| crystal | space group | method | result |
|---|---|---|---|
| CsInSn2F8 | P-1, triclinic | HSE06 | calculated lowest direct bandgap 4.46 eV; calculated E_gap with SO coupling 4.41 eV; calculated lowest direct bandgap including spin-orbit interaction 4.45 eV |
| Rh2NbIn | Fm-3m, cubic | r2SCAN with spin–orbit coupling | Rh orbital moment for magnetization along the a axis 0.016 Bohr magnetons |